Calculated properties

monoclinic HoI2Cl (No. 12) / r²SCAN+rVV10 shifted to the HSE06 gap (remark: 4f levels left out) / onset of direct absorption at 1 per μm 4.20 eV / calculated onset above band gap 0.37 eV / onset of direct absorption at 10 per μm 4.39 eV / direct absorption at 589 nm 0.00 per μm / efficiency of an ideal solar cell 0.5 μm thick by direct absorption 0.0 %
tetragonal Sr2PdPt4Si3 (No. 115) / r²SCAN / interband ε2 (0.5 eV) 81 / interband ε2 (0.75 eV) 37 / interband ε2 (1 eV) 26 / interband ε2 (1.25 eV) 23 / interband ε2 (1.5 eV) 19 / interband ε2 (2 eV) 13
hexagonal Cu3Ag (No. 194) / r²SCAN / volume 13.0 Å³/atom
monoclinic Sr2Hf3O8 (No. 12) / r²SCAN / hole mass (harmonic mean over directions) 2.610 m_e / highest zone-centre vibration of the computed cell 662.2 cm⁻¹
stannite-type CuZn2InS4, In vacancy (VIn) / r²SCAN with HSE06 band edges / zero phonon line (hole capture at charge -2) 1.25 eV / relaxation energy (hole capture at charge -2) 0.10 eV / emission peak if radiative (hole capture at charge -2) 1.15 eV / emission width at 300 K (hole capture at charge -2) 0.17 eV
rhombohedral Sr4PdO6 (No. 167), electrons / r²SCAN + spin-orbit coupling / Seebeck coefficient at 900 K (doping 1e+18 per cm³) -830 μV/K / Seebeck coefficient at 900 K (doping 1e+19 per cm³) -632 μV/K / Seebeck coefficient at 900 K (doping 1e+20 per cm³) -433 μV/K / Seebeck coefficient at 900 K (doping 1e+21 per cm³) -234 μV/K
orthorhombic AlMoO4 (No. 65) / r²SCAN+U (remark: without scattering by spins) / lattice thermal conductivity along a at 300 K by the Boltzmann equation in r2SCAN+U 23.32 W/(m K) / lattice thermal conductivity along b at 300 K by the Boltzmann equation in r2SCAN+U 18.29 W/(m K) / lattice thermal conductivity along c at 300 K by the Boltzmann equation in r2SCAN+U 23.88 W/(m K) / lattice thermal conductivity in its best direction at 300 K by the Boltzmann equation in r2SCAN+U 23.88 W/(m K) / mean lattice thermal conductivity with one isotope of each element at 300 K by the Boltzmann equation in r2SCAN+U 22.50 W/(m K)
(100) triclinic Nb4Ru5Ir surface (No. 2), 8.9 Å thick / optB86b-vdW (remark: doubtful: it includes the strain energy of another functional's geometry) / surface energy 2.71 J/m2
NbNiB4 (Cmmm) / HSE / calculated band gap 0.00 eV
orthorhombic Ba4PdTi2O10 (No. 64) / r²SCAN / formation energy -2.87 eV/atom
orthorhombic C14H14MnN4O4 (No. 45) / r²SCAN+rVV10 / field gradient Vzz (Mn) -4.48 ×10²¹ V/m² / field gradient's asymmetry (Mn) 0.82 / quadrupole coupling size (Mn) 35.8 MHz / highest NQR line (Mn) 9.74 MHz
tetragonal CaNi4GeP2 (No. 123) / r²SCAN / states at the Fermi level 0.55 per eV per atom
Pt3InSb (P-6m2) / WC / formation energy -0.26 eV/atom
YInSn2Br8 (P2/m) / r²SCAN+rVV10 / mean Bader charge (Y) 2.08 e / mean Bader charge (In) 0.75 e / mean Bader charge (Sn) 1.23 e / mean Bader charge (Br) -0.66 e
orthorhombic Ba2AgInTe5 (No. 36) / r²SCAN+rVV10 / field gradient Vzz (Ag) 10.3 ×10²¹ V/m² / field gradient's asymmetry (Ag) 0.21 / field gradient Vzz (In) -3.53 ×10²¹ V/m² / field gradient's asymmetry (In) 0.67 / quadrupole coupling size (In) 65.9 MHz / highest NQR line (In) 10.6 MHz
rhombohedral In3SnPb2Sb3 (No. 146) / HSE / calculated band gap 0.00 eV